Compound, Symmetry, Method, Result
FeAs2, Pnnm, r2SCAN meta-GGA, average vibrational frequency of the iron atoms 273 1/cm; average vibrational frequency of the arsenic atoms 207 1/cm
CoTeO4, P21/c, r2SCAN+U, average vibrational frequency of the cobalt atoms 209 1/cm; average vibrational frequency of the tellurium atoms 253 1/cm; average vibrational frequency of the oxygen atoms 462 1/cm
Ba5In4Te4S7, Imm2, r2SCAN+rVV10, average vibrational frequency of the barium atoms 82 1/cm; average vibrational frequency of the indium atoms 124 1/cm; average vibrational frequency of the tellurium atoms 94 1/cm; average vibrational frequency of the sulfur atoms 211 1/cm
Sr6MnIn(BO3)6, P-1, r2SCAN+U, average vibrational frequency of the strontium atoms 138 1/cm; average vibrational frequency of the manganese atoms 287 1/cm; average vibrational frequency of the indium atoms 169 1/cm; average vibrational frequency of the boron atoms 895 1/cm; average vibrational frequency of the oxygen atoms 470 1/cm
CaMnOSe, Cmc21, r2SCAN meta-GGA, average vibrational frequency of the calcium atoms 190 1/cm; average vibrational frequency of the manganese atoms 176 1/cm; average vibrational frequency of the oxygen atoms 389 1/cm; average vibrational frequency of the selenium atoms 133 1/cm
Tl2AcPu3O12, R-3m, r2SCAN meta-GGA, average vibrational frequency of the thallium atoms 41 1/cm; average vibrational frequency of the actinium atoms 83 1/cm; average vibrational frequency of the plutonium atoms 161 1/cm; average vibrational frequency of the oxygen atoms 358 1/cm
Au3O4, P21/c, r2SCAN meta-GGA, centroid of the phonon DOS 303 1/cm; Debye temperature from the mean phonon frequency 581 K; width of the widest forbidden frequency range between phonon bands 85 1/cm; ZPVE 56.3 meV/atom; specific isochoric heat capacity c_v at T = 298 K 0.215 J/(g K)
thallium(I) perchlorate, Pnma, r2SCAN meta-GGA, average vibrational frequency of the thallium atoms 41 1/cm; average vibrational frequency of the chlorine atoms 634 1/cm; average vibrational frequency of the oxygen atoms 462 1/cm
FeSi-type cobalt monosilicide, -, r2SCAN meta-GGA, average vibrational frequency of the cobalt atoms 240 1/cm; average vibrational frequency of the silicon atoms 343 1/cm
Cu3AsSe2S2, C2, r2SCAN meta-GGA, centroid of the phonon DOS 168 1/cm; Debye temperature from the mean phonon frequency 323 K; width of the widest forbidden frequency range between phonon bands 30 1/cm; ZPVE 31.3 meV/atom; specific isochoric heat capacity c_v at T = 298 K 0.383 J/(g K)
Tutton salt K2Mg(SO4)2·6H2O, -, r2SCAN meta-GGA, average vibrational frequency of the potassium atoms 108 1/cm; average vibrational frequency of the magnesium atoms 323 1/cm; average vibrational frequency of the hydrogen atoms 1711 1/cm; average vibrational frequency of the sulfur atoms 672 1/cm; average vibrational frequency of the oxygen atoms 453 1/cm
rock-salt thulium nitride, -, r2SCAN meta-GGA, average vibrational frequency of the thulium atoms 141 1/cm; average vibrational frequency of the nitrogen atoms 435 1/cm